First-principles data

r2SCAN run on rhombohedral V5Ga2C3 (vanadium gallium carbide) (R-3m) finished: net magnetic moment = 0.00 μB per formula unit
r2SCAN run on tetragonal BaC2 (I4/mmm) finished: net magnetic moment = 0.00 μB per formula unit
r2SCAN+rVV10 run on trigonal RbKPtC2 (rubidium potassium platinum carbide) (P3m1) finished: net magnetic moment = 0.00 μB per formula unit
HSE06+D3 run on Cu2ZnSiSe4 (Pmn21) finished: net magnetic moment = 0.00 μB per formula unit